First-principles data

| Compound | Space group | Method | Remark | Result |
|---|---|---|---|---|
| MgSnO3 | R3c | DFT (r2SCAN) | signs depend on the cell's orientation | electro-optical coefficient r13 -2.32 pm/V; electro-optical coefficient r22 -0.53 pm/V; electro-optical coefficient r33 -0.13 pm/V; electro-optical coefficient r51 0.01 pm/V |
| MgCdTeSe | R3m | r2SCAN and r2SCAN+rVV10 | signs depend on the cell's orientation | electro-optical coefficient r33 2.98 pm/V; electro-optical coefficient r22 -2.23 pm/V; electro-optical coefficient r13 -0.96 pm/V; electro-optical coefficient r51 -0.79 pm/V |
| monoclinic Bi10Mo3O24 | C2, #5 | DFT (r2SCAN) | signs depend on the cell's orientation | electro-optical coefficient r32 0.07 pm/V; electro-optical coefficient r41 0.00 pm/V |
| MgCdTe2 | P3m1 | r2SCAN and r2SCAN+rVV10 | signs depend on the cell's orientation | electro-optical coefficient r33 3.02 pm/V; electro-optical coefficient r22 2.10 pm/V; electro-optical coefficient r13 -1.83 pm/V; electro-optical coefficient r51 -1.68 pm/V |